First-principles data

Crystal; Symmetry; System; Functional; Result
La₂Ni₃In₅; Cmc2₁, orthorhombic; -; r2SCAN meta-GGA; "nearest-neighbour La–Ni distance 2.64 Å; nearest-neighbour Ni–In distance 2.66 Å"
TiNb2WCo2; I4mm; +3% biaxial strain in the (001) plane; SevenNet-0 (machine-learned potential); "E_strain 10.64 meV/atom; avg. in-plane stress (+ = tension) 3.905 GPa"